First-principles data

According to r2SCAN+rVV10, Ba₆Bi₄O (P4/mnc) has a field gradient Vzz (Bi) of 59.2 ×10²¹ V/m², a field gradient's asymmetry (Bi) of 0.58, a quadrupole coupling size (Bi) of 604 MHz, a highest NQR line (Bi) of 97.9 MHz, a field gradient Vzz (O) of -4.49 ×10²¹ V/m² and a field gradient's asymmetry (O) of 0.01.
At the r2SCAN+U level, CaNi2F6 (P-31m) shows a field gradient Vzz (Ca) of -0.77 ×10²¹ V/m², a field gradient's asymmetry (Ca) of 0.00, a quadrupole coupling size (Ca) of 0.755 MHz, a highest NQR line (Ca) of 0.162 MHz, a field gradient Vzz (Ni) of 0.21 ×10²¹ V/m² and a field gradient's asymmetry (Ni) of 0.00.
At the r2SCAN meta-GGA level, Mn₂ZnGe (P4/mmm) shows a field gradient Vzz (Mn) of 4.71 ×10²¹ V/m², a field gradient's asymmetry (Mn) of 0.48, a quadrupole coupling size (Mn) of 37.6 MHz, a highest NQR line (Mn) of 10.8 MHz, a field gradient Vzz (Zn) of -4.61 ×10²¹ V/m² and a field gradient's asymmetry (Zn) of 0.00.
According to r2SCAN meta-GGA, HoRu2SiC (Cmcm) has a field gradient Vzz (Ru) of -8.44 ×10²¹ V/m², a field gradient's asymmetry (Ru) of 0.49, a quadrupole coupling size (Ru) of 93.8 MHz, a highest NQR line (Ru) of 27.0 MHz, a field gradient Vzz (Si) of 1.91 ×10²¹ V/m² and a field gradient's asymmetry (Si) of 0.35.
At the r2SCAN meta-GGA level, Y3PdGe3 (C2/m) shows a field gradient Vzz (Pd) of 5.59 ×10²¹ V/m², a field gradient's asymmetry (Pd) of 0.08, a quadrupole coupling size (Pd) of 89.2 MHz and a highest NQR line (Pd) of 26.7 MHz.
According to r2SCAN+rVV10, Na2PuZrTe4 (P2/m) has a field gradient Vzz (Zr) of -2.68 ×10²¹ V/m², a field gradient's asymmetry (Zr) of 0.33, a quadrupole coupling size (Zr) of 11.4 MHz and a highest NQR line (Zr) of 3.36 MHz.
According to r2SCAN meta-GGA, Ca2Cu3AuGe4 (P-4m2) has a field gradient Vzz (Ca) of 0.88 ×10²¹ V/m², a field gradient's asymmetry (Ca) of 0.16, a quadrupole coupling size (Ca) of 0.869 MHz and a highest NQR line (Ca) of 0.186 MHz.
At the r2SCAN+U level, NaMnGeF₅ (C2/c) shows a field gradient Vzz (Na) of 1.84 ×10²¹ V/m², a field gradient's asymmetry (Na) of 0.35, a quadrupole coupling size (Na) of 4.63 MHz, a highest NQR line (Na) of 2.36 MHz, a field gradient Vzz (Mn) of -2.79 ×10²¹ V/m² and a field gradient's asymmetry (Mn) of 0.35.
At the r2SCAN meta-GGA level, Au₃In₂Sn (Immm) shows a field gradient Vzz (In) of 1.18 ×10²¹ V/m², a field gradient's asymmetry (In) of 0.89, a quadrupole coupling size (In) of 22.0 MHz, a highest NQR line (In) of 3.41 MHz, a field gradient Vzz (Sn) of -2.89 ×10²¹ V/m² and a field gradient's asymmetry (Sn) of 0.91.
At the r2SCAN meta-GGA level, Bi₂CmTiNbO₉ (P2₁) shows a field gradient Vzz (Ti) of -2.82 ×10²¹ V/m², a field gradient's asymmetry (Ti) of 0.93, a quadrupole coupling size (Ti) of 16.9 MHz, a highest NQR line (Ti) of 3.28 MHz, a field gradient Vzz (Nb) of 4.17 ×10²¹ V/m² and a field gradient's asymmetry (Nb) of 0.76.
According to r2SCAN+rVV10, yttrium(III) nitrate (P2₁/c) has a field gradient Vzz (Y) of -3.54 ×10²¹ V/m² and a field gradient's asymmetry (Y) of 0.58.
At the r2SCAN+rVV10 level, LiBe₂AlTe₄ (I4̄2m) shows a field gradient Vzz (Li) of -0.022 ×10²¹ V/m², a field gradient's asymmetry (Li) of 0.00, a quadrupole coupling size (Li) of 0.021 MHz, a highest NQR line (Li) of 0.011 MHz, a field gradient Vzz (Be) of 0.073 ×10²¹ V/m² and a field gradient's asymmetry (Be) of 0.00.